DFT results

Within DFT-r2SCAN, V₃Mo₇ (space group C2/m, No. 12) is found to have an electrons per atom (filled shells, V 3d) of 3.8, a band centre from the Fermi level (filled shells, V 3d) of -1.78 eV, an electrons per atom (filled shells, Mo 4d) of 5.2 and a band centre from the Fermi level (filled shells, Mo 4d) of -2.56 eV.
Within DFT-r2SCAN, PdAgSn (space group P4/nmm, No. 129) is found to have an electrons per atom (filled shells, Pd 4d) of 9.4, a band centre from the Fermi level (filled shells, Pd 4d) of -3.06 eV, an electrons per atom (filled shells, Ag 4d) of 9.8, a band centre from the Fermi level (filled shells, Ag 4d) of -5.05 eV, an electrons per atom (filled shells, Sn 5s) of 1.5 and a band centre from the Fermi level (filled shells, Sn 5s) of -7.40 eV.